Calculated properties

Formula & Space group & Functional & Result \\
\hline
KNiCl3 (potassium trichloronickelate(II)) & Pnma, no. 62 & r²SCAN+U & volume of the conventional unit cell (20 atoms) 445.8 Å³ \\
Al3O3(PO4) & R3m, no. 160 & HSE06 hybrid DFT & volume of the conventional unit cell (hexagonal axes, 33 atoms) 334.3 Å³ \\